Calculated properties

amorphous SiO2/HfO2 with an oxide layer of 50% Eu and 50% Sr by DFT-r2SCAN (remark: a learned potential made the glass) → threshold-voltage change (ΔV_TH) -0.838 V, added thickness 2.64 Å, energy per cation relative to the crystalline oxide -0.671 eV
amorphous SiO₂/largely crystalline HfO₂ with a mixed oxide layer of 50% Mg and 50% Nb by DFT-r2SCAN (remark: a learned potential made the glass) → threshold-voltage change (ΔV_TH) -0.062 V, added thickness 2.393 Å, energy per cation relative to the crystalline oxide 0.043 eV